Computed values

Formula; Space group; Theory; K_0 [GPa]
marcasite LiO2; -; r2SCAN; 54
AuNa2As; Cmcm; r2SCAN; 34